DFT results

Sc<sub>5</sub>Hf [#38]; DFT-r2SCAN; magnetic polarization J 0.21 T; spin polarization at E<sub>F</sub> -16 %
La<sub>3</sub>Zn<sub>2</sub>Al<sub>4</sub> [#12]; DFT-r2SCAN; magnetic polarization J 0.039 T; spin polarization at E<sub>F</sub> 2 %
VMn<sub>2</sub>Al<sub>5</sub> [#139]; DFT-r2SCAN; magnetic polarization J 0.48 T; spin polarization at E<sub>F</sub> -47 %
Rb<sub>6</sub>PuI<sub>8</sub> [#148]; r²SCAN+U; magnetic polarization J 0.096 T
Ca<sub>2</sub>MgSn<sub>2</sub> [#127]; DFT-r2SCAN; magnetic polarization J 0.027 T; spin polarization at E<sub>F</sub> 28 %
C<sub>22</sub>H<sub>30</sub>MnN<sub>12</sub>O<sub>8</sub> [#2]; r²SCAN+rVV10; magnetic polarization J 0.089 T
Fe<sub>14</sub>ZnAl [#123]; DFT-r2SCAN; magnetic polarization J 2.20 T; spin polarization at E<sub>F</sub> -46 %
Y<sub>3</sub>ZnC [#221]; DFT-r2SCAN; magnetic polarization J 0.10 T; spin polarization at E<sub>F</sub> -77 %
La<sub>2</sub>Mg<sub>2</sub>Co<sub>15</sub> [#166]; DFT-r2SCAN; magnetic polarization J 1.07 T; spin polarization at E<sub>F</sub> -61 %
Y<sub>2</sub>Sc<sub>4</sub>Al<sub>3</sub>C<sub>3</sub> [#15]; DFT-r2SCAN; magnetic polarization J 0.052 T; spin polarization at E<sub>F</sub> -18 %
Y<sub>2</sub>CoC<sub>4</sub> [#72]; DFT-r2SCAN; magnetic polarization J 0.10 T; spin polarization at E<sub>F</sub> 6 %
InVF<sub>6</sub> [#148]; r²SCAN+U; magnetic polarization J 0.21 T
Gd<sub>3</sub>AsS<sub>5</sub>Cl<sub>2</sub> [#9]; DFT-r2SCAN; magnetic polarization J 0.33 T
KCuScCl<sub>6</sub> [#5]; r²SCAN+rVV10; magnetic polarization J 0.049 T
EuMoH<sub>5</sub> [#11]; DFT-r2SCAN; magnetic polarization J 1.19 T; spin polarization at E<sub>F</sub> 99 %
SrPu(BO<sub>3</sub>)<sub>2</sub> [#148]; r²SCAN+U; magnetic polarization J 0.35 T
VOF<sub>2</sub> [#5]; r²SCAN+U; magnetic polarization J 0.078 T
Tl<sub>2</sub>ZnV<sub>3</sub>F<sub>12</sub> [#12]; r²SCAN+U; magnetic polarization J 0.29 T; spin polarization at E<sub>F</sub> 100 %
Tl<sub>3</sub>CrSn<sub>2</sub>Se<sub>6</sub> [#12]; r²SCAN+rVV10; magnetic polarization J 0.076 T; spin polarization at E<sub>F</sub> -5 %
Ag<sub>3</sub>Sc<sub>3</sub>NpS<sub>8</sub> [#166]; DFT-r2SCAN; magnetic polarization J 0.11 T
AgAm<sub>2</sub>Cl<sub>8</sub> [#12]; r²SCAN+rVV10; magnetic polarization J 0.49 T; spin polarization at E<sub>F</sub> 100 %
LaY<sub>3</sub>Mg<sub>6</sub> [#11]; DFT-r2SCAN; magnetic polarization J 0.032 T; spin polarization at E<sub>F</sub> 9 %
YNi<sub>4</sub>Cu [#65]; DFT-r2SCAN; magnetic polarization J 0.12 T; spin polarization at E<sub>F</sub> -41 %
Na2CuMgF6 [P21/c]; DFT-r2SCAN; magnetic polarization J 0.10 T